Simulation summary

Ir$_{2}$Ti$_{3}$Ge$_{3}$ (P$\bar{6}$2m); r²SCAN; formation energy per atom -0.7 eV atom⁻¹
PaSc$_{3}$Cs$_{4}$Se$_{8}$ (R$\bar{3}$m); r2SCAN+rVV10; formation energy per atom -1.8 eV atom⁻¹